Calculated properties

- Ca$_2$Pt$_5$AuAl$_4$ [Cmmm], uniaxial strain ∥ [001]: +1.5%: DFT (r2SCAN) applied uniaxial stress (σ > 0 for tension) 3.377 GPa